| crystal | space group | case | theory | result |
|---|---|---|---|---|
| yttrium scandium oxide YSc2O4 | No. 63 | - | r²SCAN | minimum ħω_p over polarizations 1.43 eV; intermediate-to-maximum principal plasma frequency ratio 0.45; solar absorptivity of a planar surface 63 %; luminous transmittance in daylight (10 nm film) 88 %; plasmonic quality factor −ε1/ε2 at 633 nm 0.28; R(633 nm) 37 % |
| Na2Sb5O12 | No. 146 | - | r²SCAN | minimum ħω_p over polarizations 0.15 eV; intermediate-to-maximum principal plasma frequency ratio 1; solar absorptivity of a planar surface 86 %; luminous transmittance in daylight (200 nm film) 36 %; plasmonic quality factor −ε1/ε2 at 555 nm 0.00; R(555 nm) 10 % |
| K8TaMo7O24 | Pm-3m | - | r²SCAN | minimum ħω_p over polarizations 4.55 eV; intermediate-to-maximum principal plasma frequency ratio 1; solar absorptivity of a planar surface 42 %; luminous transmittance in daylight (10 nm film) 97 %; plasmonic quality factor −ε1/ε2 at 633 nm 1.42; R(633 nm) 54 % |
| Ba3La2Ge2Se4 | No. 166 | wavelength: 555, thickness: 200 | PBEsol | minimum ħω_p over polarizations 0.61 eV; intermediate-to-maximum principal plasma frequency ratio 1; R(555 nm) 26 %; plasmonic quality factor −ε1/ε2 at 555 nm 0.00; lightness index L* 57; colour coordinate a* -4 |